NiZrAs in #63, +1.6% biaxial strain in (001), no Poisson relaxation / PBEsol+DMFT / electronic specific heat coefficient C_el/T: 6.594 mJ/(mol K²)
Ni8Ti in #139 / PBEsol+DMFT / electronic specific heat coefficient C_el/T: 65.034 mJ/(mol K²)
ThCr2Si2-type Ni2LaAs2, -1.5% biaxial strain parallel to (001) / PBEsol+DMFT / electronic specific heat coefficient C_el/T: 7.690 mJ/(mol K²)
IrPd4RuSi3 in #38 / PBEsol+DMFT / electronic specific heat coefficient C_el/T: 14.670 mJ/(mol K²)
(010)-oriented FeSc3C4 surface in #71, d_slab = 4.3 Å / PBEsol+DMFT / electronic specific heat coefficient C_el/T: 11.784 mJ/(mol K²)
Mn2PAs in #31 / PBEsol+DMFT / electronic specific heat coefficient C_el/T: 30.236 mJ/(mol K²)
GaNiW6 in #200, +1.2% biaxial strain parallel to (110) / PBEsol+DMFT / electronic specific heat coefficient C_el/T: 12.040 mJ/(mol K²)
MgRh2O6 in P-31m / PBEsol+DMFT / electronic specific heat coefficient C_el/T: 23.094 mJ/(mol K²)